formula  symmetry  system  functional  remark  result
Ba2AlSnSe5  Cmc2_1  -  HSE06  -  computed electronic band gap 0.0 eV
CaY2F8  C2/m  -  r²SCAN  -  conduction-band density-of-states effective mass 1.1 m₀; conduction-band effective DOS at room temperature 2.8e+19 cm⁻³; energy of the next conduction band above the lowest one 0.72 eV; mh 5.7 m₀; hole density-of-states effective mass 10 m₀; valence band effective density of states Nv at room temperature 8.5e+20 cm⁻³
pyrochlore lutetium pyrogermanate  -  -  r²SCAN  -  hull distance 0.0 meV/atom; cohesive energy 6.14 eV atom⁻¹; ρ_calc 8.53 g/cc
Dy2OsB6  Pbam  -  r²SCAN  -  average net Bader charge per Dy atom 1.64 e; average net Bader charge per Os atom -0.12 e; average net Bader charge per B atom -0.53 e
Li4ZnGa2  Cmcm  -  r²SCAN, at 300 K with vibrations  -  r2SCAN volume at room temperature including vibrational effects 15.19 Å³/atom
AlAs0.625P0.375/AlAs on GaAs(110)  -  -  HSE06 + spin-orbit coupling  -  CBO (AlAs relative to AlAs0.625P0.375) 0.118 eV; VBO (AlAs0.625P0.375 relative to AlAs) -0.135 eV; computed energy gap of AlAs0.625P0.375 1.986 eV; computed energy gap of AlAs 1.969 eV
NbV3O10  P-4m2  -  r²SCAN+rVV10  -  heat of formation -2.5 eV atom⁻¹
Ac2ScInS6  P2_1/c  -  r²SCAN  -  hull distance 3 meV/atom; cohesive energy 5.16 eV atom⁻¹; ρ_calc 5.50 g/cc; formation energy with SOC -2.037 eV atom⁻¹
CdPt2Si2  C2/m  -  HSE06  -  minimum optical phonon frequency ω_min at the Γ point (imaginary modes negative) 63.48 1/cm
Y2GaSn2  Immm  -  r²SCAN+D3(BJ)  -  near-Fermi-level density of states (DOS, window half-width ≈ 0.4 eV) 0.477 states/eV per atom
HgGa4Sb4Te  R3m  substitutional oxygen impurity at the antimony site, 3a site (0, 0, 0.05), most favorable growth conditions for the defect  r²SCAN+rVV10 with HSE06 band edges  further charges may be stable  energy of formation for net charge +1 with the electron chemical potential at the VBM 2.52 eV; energy of formation for net charge -1 with the electron chemical potential at the VBM 2.64 eV
KCu3SSe  P3m1  -  PBEsol  -  θD from the mean sound velocity 197.6 K